According to r²SCAN, Y<sub>4</sub>RhAg<sub>3</sub> in P4/mmm, #123 has a B<sub>0</sub> of 81 GPa.
According to r²SCAN, BaTa<sub>4</sub>O<sub>6</sub> in P4/mmm, #123 has a B<sub>0</sub> of 220 GPa.
At the r²SCAN level, TaMoB in Cmcm shows a B<sub>0</sub> of 287 GPa.
At the PBEsol level, LaPdAsF in P4/nmm, #129 shows a B<sub>0</sub> of 106 GPa.
At the PBEsol level, Fr<sub>3</sub>RbAu<sub>4</sub> in Pmmm, #47 shows a B<sub>0</sub> of 16 GPa.
According to HSE06, Ti<sub>6</sub>P in P-31m, #162 has a B<sub>0</sub> of 119 GPa.
According to r2SCAN+rVV10, Cd<sub>4</sub>BeSe<sub>5</sub> in I-4, #82 has a B<sub>0</sub> of 58 GPa.
According to r2SCAN+U, Cu<sub>7</sub>NiO<sub>8</sub> in P4/mmm, #123 has a B<sub>0</sub> of 127 GPa.